DFT results

Li3AsSe4 (Pmn21)
functional: r2SCAN
volume of the unit cell (16 atoms): 385.3 Å³
volume per atom: 24.08 Å³

tetragonal Ga4InPt3La2 (P-4m2, no. 115)
functional: r2SCAN
volume of the unit cell (10 atoms): 203.2 Å³